DFT results

At the DFT (PBEsol) level, monoclinic MnAg₃In₂ (Pm) shows a calculated VBM–CBM gap of 0.00 eV. According to HSE06 hybrid DFT, trigonal KAsTeO₆ (P312) has a calculated VBM–CBM gap of 4.92 eV.